Calculated properties

Formula; Symmetry; Theory; Result
Y2Ir3Al5; Ibam; r2SCAN; "elongation of the Wulff shape 1.01; particle flatness (Wulff model) 1.07; proportion of the equilibrium particle surface occupied by the dominant facet type 20 %; weighted surface energy of the Wulff shape 1.699 J/m^2; formation energy of a 5 nm nanoparticle -0.707 eV atom⁻¹; Wadell sphericity of the Wulff polyhedron 0.97"
Zr2Ni3As3; Pnma; r2SCAN; "elongation of the Wulff shape 1.02; particle flatness (Wulff model) 1.14; proportion of the equilibrium particle surface occupied by the dominant facet type 21.8 %; weighted surface energy of the Wulff shape 1.36 J/m^2; formation energy of a 5 nm nanoparticle -0.695 eV atom⁻¹; Wadell sphericity of the Wulff polyhedron 0.94"
vanadium indium carbide (V2InC); P63/mmc; r2SCAN; "elongation of the Wulff shape 1.05; particle flatness (Wulff model) 1; proportion of the equilibrium particle surface occupied by the dominant facet type 43 %; weighted surface energy of the Wulff shape 1.825 J/m^2; formation energy of a 5 nm nanoparticle -0.242 eV atom⁻¹; Wadell sphericity of the Wulff polyhedron 0.92"
chalcopyrite MgSiAs2; I-42d; r²SCAN+rVV10; "elongation of the Wulff shape 1; particle flatness (Wulff model) 1.04; proportion of the equilibrium particle surface occupied by the dominant facet type 56 %; weighted surface energy of the Wulff shape 0.88 J/m^2; formation energy of a 5 nm nanoparticle -0.242 eV atom⁻¹; Wadell sphericity of the Wulff polyhedron 0.922"
gallium aluminum oxide (GaAlO3); R32; r2SCAN; "elongation of the Wulff shape 1; particle flatness (Wulff model) 1.23; proportion of the equilibrium particle surface occupied by the dominant facet type 33 %; weighted surface energy of the Wulff shape 1.753 J/m^2; formation energy of a 5 nm nanoparticle -2.552 eV atom⁻¹; Wadell sphericity of the Wulff polyhedron 0.95"
Fe-Rh-Ga compound FeRh5Ga4; P4/mmm; r2SCAN; "elongation of the Wulff shape 1; particle flatness (Wulff model) 1.03; weighted surface energy of the Wulff shape 1.56 J/m^2; formation energy of a 5 nm nanoparticle -0.470 eV atom⁻¹; Wadell sphericity of the Wulff polyhedron 0.92"
bismuth ruthenium selenide (BiRuSe); P21/c; r²SCAN+rVV10; "elongation of the Wulff shape 1.03; particle flatness (Wulff model) 1.03; proportion of the equilibrium particle surface occupied by the dominant facet type 19 %; weighted surface energy of the Wulff shape 1.259 J/m^2; formation energy of a 5 nm nanoparticle -0.107 eV atom⁻¹; Wadell sphericity of the Wulff polyhedron 0.94"
GaMo4Te4Se4; F-43m; r²SCAN+rVV10; "elongation of the Wulff shape 1; particle flatness (Wulff model) 1; proportion of the equilibrium particle surface occupied by the dominant facet type 99 %; weighted surface energy of the Wulff shape 0.495 J/m^2; formation energy of a 5 nm nanoparticle -0.438 eV atom⁻¹; Wadell sphericity of the Wulff polyhedron 0.81"
barium copper selenide (BaCuSe2); P4/nmm; r²SCAN+rVV10; "elongation of the Wulff shape 1; particle flatness (Wulff model) 1.24; weighted surface energy of the Wulff shape 0.49 J/m^2; formation energy of a 5 nm nanoparticle -1.215 eV atom⁻¹; Wadell sphericity of the Wulff polyhedron 0.881"
Ni-Sn compound Ni5Sn; C2/m; r2SCAN; "elongation of the Wulff shape 1.02; particle flatness (Wulff model) 1.064; proportion of the equilibrium particle surface occupied by the dominant facet type 35 %; weighted surface energy of the Wulff shape 1.71 J/m^2; formation energy of a 5 nm nanoparticle 0.131 eV atom⁻¹; Wadell sphericity of the Wulff polyhedron 0.92"
scandium carbide (Sc3C4); P4/mnc; r2SCAN; "elongation of the Wulff shape 1.23; particle flatness (Wulff model) 1; proportion of the equilibrium particle surface occupied by the dominant facet type 47 %; weighted surface energy of the Wulff shape 1.62 J/m^2; formation energy of a 5 nm nanoparticle -0.395 eV atom⁻¹; Wadell sphericity of the Wulff polyhedron 0.92"
ScZrN2; P4/mmm; r²SCAN+rVV10; "elongation of the Wulff shape 1.03; particle flatness (Wulff model) 1; weighted surface energy of the Wulff shape 1.777 J/m^2; formation energy of a 5 nm nanoparticle -1.994 eV atom⁻¹; Wadell sphericity of the Wulff polyhedron 0.81"
CoZn4; I4/m; r²SCAN+rVV10; "elongation of the Wulff shape 1; particle flatness (Wulff model) 1.002; weighted surface energy of the Wulff shape 1.43 J/m^2; formation energy of a 5 nm nanoparticle 0.119 eV atom⁻¹; Wadell sphericity of the Wulff polyhedron 0.92"